LaBiO4 (space group C2/c), vacant lanthanum site (Va_La)
functional: r2SCAN with HSE06 band edges
remark: further charges may be stable
ZPL of the conduction-band-to-defect transition (initial charge state +2): 1.27 eV
structural relaxation energy after a defect of charge +2 captures an electron: 0.98 eV

Zr2Mn (space group C2/m)
functional: DFT-r2SCAN
principal EFG component Vzz at the Mn site: 4.76 ×10²¹ V/m²
manganese electric field gradient (EFG) asymmetry parameter: 0.74
Mn NQCC (absolute value): 38.0 MHz
highest Mn NQR frequency: 10.5 MHz